Be4PoSe3 (Pm, monoclinic), H in an interstitial position
functional: r²SCAN+rVV10, against HSE06's band edges
min(ET − EV, EC − ET) for the deepest defect level: 0.17 eV
donor depth below Ec: 1.74 eV
defect acceptor level above the valence band edge: 0.17 eV
formation energy of H_i⁺ at the VBM: 2.01 eV